With r2SCAN, we obtain for LaPS (space group Pnma, no. 62) a ⟨V_Bader⟩(La) of 20.4 Å3, a ⟨V_Bader⟩(P) of 23.1 Å3 and a ⟨V_Bader⟩(S) of 26.6 Å3.
Calculations on Ba3Bi2Te2S4 (space group R-3m, no. 166) with r²SCAN+rVV10 yield an average on-site force constant of Ba of 77 N/m, an average on-site force constant of Bi of 75 N/m, an average on-site force constant of Te of 76 N/m and an average on-site force constant of S of 60 N/m.
Calculations on hole carriers in cotunnite-type calcium dihydride (space group Pnma, no. 62) with HSE06 + SOC yield a maximum S²σ/τ at 300 K of 14 ×10¹⁰ W/(m K² s), a maximum S²σ/τ at 600 K of 33 ×10¹⁰ W/(m K² s) and a maximum S²σ/τ at 900 K of 49 ×10¹⁰ W/(m K² s).
Calculations on Ce6Mg23C (space group Fm-3m) with r2SCAN yield a net magnetic moment μ of 0.24 μ_B/atom.
With r2SCAN, we obtain for HfPd5As (space group P4/mmm) a number of 4p electrons per arsenic atom in filled states of 3.6 and a mean energy of the filled arsenic 4p states measured from the Fermi level of -4.94 eV.
Calculations on Mg2InSn3 (space group P4/mmm, no. 123) with r2SCAN yield a width of the photon-energy range with hyperbolic dispersion of 0.00 eV and a mean interband ε″ (800–2500 nm) of 63.
Calculations on CdZn4Se4S (space group Imm2) with HSE06 yield a calculated direct gap Eg^dir of 2.30 eV.
With r²SCAN+rVV10, we obtain for C30H24MnN4O8 (space group P-1, no. 2) a number of 2p electrons per carbon atom in filled states of 2.4, an occupied C 2p band center relative to the valence band maximum of -6.20 eV, a number of 2p electrons per oxygen atom in filled states of 4.8 and an occupied O 2p band center relative to the valence band maximum of -5.06 eV.